formula, space group, system, functional, remark, result, measured
Y₁₂Ni₆In, "Im-3, #204", -, DFT-r2SCAN, "metallic, and in good metals electrons carry most of the heat", bulk modulus divided by modulus of rigidity 2.03; longitudinal sound velocity vL 4.24 km s⁻¹; shear wave velocity 2.31 km s⁻¹; average sound speed v_avg 2.58 km s⁻¹; θ_Debye 265 K; minimum lattice thermal conductivity 0.59 W/m-K, -
Zr2Fe, I4/mcm, -, r2SCAN + spin-orbit coupling, -, Zr orbital moment for magnetization along the a axis -0.003 μB, -
U₂Ir₂Sn, "P4/mbm, #127", -, DFT-r2SCAN, -, largest sphere-integrated spin magnetisation 1.77 μB; min E(other magnetic orders) − min E(altermagnetic orders) -22 meV per magnetic atom, -
Sc₄Pd₂AuZn, "R-3m, #166", -, DFT-r2SCAN, -, Sc 3d contribution to N(EF) in states per eV per Sc atom 0.76; Pd 4d contribution to N(EF) in states per eV per Pd atom 0.20; Au 5d contribution to N(EF) in states per eV per Au atom 0.11; Zn 3d contribution to N(EF) in states per eV per Zn atom 0.012, -
InNbO₄, "C2/m, #12", "N at the O position (N_O), on the 4i (0.25, 0, 0.65) site", r2SCAN with HSE06 band edges, -, no. of unpaired e⁻ (charge +3) 0.00; no. of unpaired e⁻ (charge +2) 1; no. of unpaired e⁻ (charge +1) 0.00; no. of unpaired e⁻ (charge -1) 0.00, -
Ca2CoRhSn4, Amm2, -, DFT-r2SCAN, -, Vzz(Co) -3.32 ×10²¹ V/m²; EFG asymmetry (Co) 0.83; absolute value of the nuclear quadrupole coupling constant of cobalt 33.7 MHz; highest Co NQR frequency 6.69 MHz; Vzz(Rh) 3.55 ×10²¹ V/m²; EFG asymmetry (Rh) 0.90, -
Cs₁₆SrHg₇I₈Br₂₄, "Cm, #8", (1 1 -1) surface plane, DFT-r2SCAN, -, surface energy per unit area 0.10 J/m^2, -
B2 YRh, -, -, SCAN, -, magnetic moment 0.00 μB/atom, -
I4/mmm Pt2Si(112) on Fm-3m Co2MnAl(110), -, -, r2SCAN+rVV10, -, work of interfacial separation 4.61 J/m^2; shortest nearest-neighbour distance across the interface 2.33 angstrom; contact potential difference 0.53 eV, -
FeNbN, P4/nmm, -, DFT-r2SCAN, -, maximum ρλ over the transport axes 41.4 ×10⁻¹⁶ Ω m²; degree of transport spin polarisation -45 %, -
In₂Ga₂AlSb₅, "I-4m2, #119", -, DFT-PBEsol, -, formation energy from the elements -0.09 eV atom⁻¹, -
orthorhombic FeSe₂, -, "(010) biaxial strain, ε = +2%", r2SCANh, -, calculated VBM–CBM gap 1.51 eV, unstrained FeSe2 (Pnnm): band gap = 0.9 eV
IrNiCu₂Ag₃, "Cm, #8", -, HSE12, -, calculated VBM–CBM gap 0.00 eV, -
Ba₂CaCrO₆, "Fm-3m, #225", -, DFT-HSE06, -, calculated direct band gap 1.70 eV; calculated energy gap including spin-orbit interaction 1.65 eV, -
La₈Ge₅S, "I-4, #82", -, DFT-r2SCAN, -, La 5d orbital occupancy per atom 2.0; La 5d-band center vs. EF (occupied states) -2.08 eV; La 4f orbital occupancy per atom 0.2; La 4f-band center vs. EF (occupied states) -1.44 eV; Ge 4s orbital occupancy per atom 1.4; Ge 4s-band center vs. EF (occupied states) -7.82 eV, -
Li₂In₂SiSe₆, "Cc, #9", "Si on the In site (Si_In), Wyckoff position 4a (0.02, 0.4, 0.31)", r2SCAN+rVV10 with HSE06 band edges, further charges may be stable, no. of unpaired e⁻ (charge +1) 0.00; no. of unpaired e⁻ (charge 0) 1, -
Ca2Mg3Y, P4/mmm, "(110) surface, 5.4 Å film", HISS, doubtful, electronic DOS in a window of about ±0.2 eV centered on the Fermi energy 0.714 states/eV per atom, -
Ca2TeO5, P21/c, -, DFT-HSE06, -, calculated direct band gap 4.57 eV; calculated energy gap including spin-orbit interaction 4.53 eV; calculated SOC-corrected minimum direct gap 4.57 eV, -
Sr₂Zn₂O₂SeS, "P3m1, #156", "F at the S position (F_S), in the growth limit that most favours this defect", r2SCAN with HSE06 band edges, further charges may be stable, charge-state +1 formation energy (EF at the VB maximum) -0.13 eV; charge-state -1 formation energy (EF at the VB maximum) 4.29 eV, -
Ba₂Pt₆AlSi, "R-3m, #166", -, DFT-r2SCAN, "metallic, and in good metals electrons carry most of the heat", bulk modulus divided by modulus of rigidity 4.02; longitudinal sound velocity vL 3.65 km s⁻¹; shear wave velocity 1.58 km s⁻¹; average sound speed v_avg 1.78 km s⁻¹; θ_Debye 191 K; minimum lattice thermal conductivity 0.49 W/m-K, -
HfTaMoO6, P-31c, at 300 K, r2SCAN+U, -, force from third-order IFCs as % of that from second-order IFCs at classical thermal displacements 14; Γ_4ph as a percentage of Γ_total for heat-carrying phonons 6; percentage contribution of tunneling to thermal conductivity 4, -
CsAlCl4, Pnma, electrons, HSE06 + spin-orbit coupling, -, thermoelectric power at 300 K and a carrier density of 1e+18 cm⁻³ -382 μV/K; thermoelectric power at 300 K and a carrier density of 1e+19 cm⁻³ -193 μV/K; thermoelectric power at 300 K and a carrier density of 1e+20 cm⁻³ -58 μV/K, -
strontium tin oxide Sr2SnO4, "Cmce, #64", "rhenium-on-tin substitution, substituted fraction x = 1/4", optPBE-vdW, doubtful: it includes the strain energy of another functional's geometry, substitution energy E_sub 1.41 eV, -
KLiSnBr₆, "P-31c, #163", 119Sn Mössbauer spectrum, r2SCAN+rVV10, -, Sn isomer shift δ (vs. CaSnO₃ or SnO₂) 1.04 mm/s; Sn Mössbauer ΔEQ 0.04 mm/s; Vzz(Sn) -0.46 ×10²¹ V/m²; EFG asymmetry (Sn) 0.00, -